First-principles data

Q: What does r2SCAN give for Ga₂TaV₂ [No. 12]?
A: The dNN(V–Ga) is 2.63 Å and the dNN(Ta–V) is 2.66 Å.

Q: What does r²SCAN+rVV10 give for CoSbSe3 [Pnma]?
A: The dNN(Co–Se) is 2.36 Å and the dNN(Sb–Se) is 2.65 Å.

Task: estimate the r²SCAN+U+rVV10 result for RbCu2MnCl8 [P-1].
Answer: dNN(Cu–Cl) 2.29 Å, dNN(Mn–Cl) 2.31 Å and dNN(Rb–Cl) 3.34 Å

Task: estimate the r2SCAN result for CsUNpO6 [Imma].
Answer: dNN(U–O) 2.06 Å, dNN(Np–O) 2.09 Å and dNN(Cs–O) 3.40 Å